SrPd2Ag3 (P6/mmm); DFT (r2SCAN); unit cell volume (Z = 1) 121.1 Å³; volume per atom 20.19 Å³
MgSn2PbO4 (I4mm); PBE+D3(BJ); unit cell volume 289.3 Å³; number of atoms in the cell 16; volume per atom 18.08 Å³
Ba3P14 (P21/c); r2SCAN+rVV10; unit cell volume (Z = 2) 850.7 Å³; volume per atom 25.02 Å³
ZrAgInSn (Pmmm); DFT (PBEsol); unit cell volume (Z = 1) 81.46 Å³; volume per atom 20.37 Å³